We ran r2SCAN on Y2Ni3TlGe4 [P-4m2, No. 115] and found that its crystallographic density Dx is 8.099 g/cm3, its mean nearest-neighbour (NN) spacing is 2.539 Å, its lattice parameter along the a axis is 4.112 Å, its lattice constant c is 10.29 Å and its average of the 8 shortest interatomic distances from the Tl site is 2.785 Å.